First-principles data

| formula | symmetry | method | reflectance dip wavelength [nm] | dip reflectivity R<sub>dip</sub> [%] |
|---|---|---|---|---|
| RhRuSi<sub>2</sub> | Cm | r²SCAN | 620 | 42 |
| Na<sub>2</sub>Se<sub>4</sub>SnZr | P2/m | r²SCAN+rVV10 | 510 | 22 |
| AgInPdSc | F-43m | r²SCAN | 480 | 29 |
| Mg<sub>3</sub>Ni<sub>2</sub>Y<sub>2</sub> | C2/m | r²SCAN | 550 | 53 |
| ErNiSi<sub>2</sub> | Cmcm | r²SCAN | 660 | 46 |
| Br<sub>8</sub>Cu<sub>3</sub>Tl<sub>2</sub> | C2/m | r²SCAN+U+rVV10 | 440 | 8 |
| Hf<sub>2</sub>Pt<sub>9</sub>Sc | P4/mmm | r²SCAN | 540 | 53 |
| Y8As3PTe3 | R-3m | r²SCAN+rVV10 | 550 | 22 |